Q: What does r2SCAN give for the (110) surface of Cu2FeSnS4 (P-42m) (ending in half a plane of Cu over S)?
A: The sphere-integrated magnetisation of the outermost iron atoms is 3.37 Bohr magnetons.

Task: estimate the r2SCAN+U shifted to the HSE06 gap result for orthorhombic NiMoO(PO4)2 (Pnma, no. 62).
Answer: calculated energy difference ΔE (absorption onset minus band gap) 0.13 eV, α_direct at λ = 589 nm 0.00 per μm and photovoltaic efficiency limit of a 0.5 μm film from direct optical transitions 12.7 %

Task: estimate the HSE06 with spin–orbit coupling result for monoclinic Ba2GeTe2S2 (P2_1/m, no. 11).
Answer: largest principal value of the undoped σ/τ tensor at 900 K 0.00080 ×10¹⁸ per Ω m s, undoped electrical conductivity over relaxation time along the second principal axis at 900 K 0.00047 ×10¹⁸ per Ω m s and undoped electrical conductivity normalised by relaxation time τ (third principal axis, 900 K) 0.00018 ×10¹⁸ per Ω m s

Q: What does r2SCAN give for orthorhombic magnesium cadmium sulfide MgCdS2 (Pna2_1, no. 33)?
A: The average on-site IFC (Mg) is 111 N/m, the average on-site IFC (Cd) is 95 N/m and the average on-site IFC (S) is 125 N/m.